First-principles data

cubic Bi3LaO6 [#206] was studied in GGA-PBEsol, where its unit cell volume (Z = 8) equals 1374 Å³. ZrNb5C6 [C2/m] was studied in MACE-MPA-0 (machine-learned potential), where its unit-cell volume equals 280.1 Å³ and its number of formula units Z equals 2.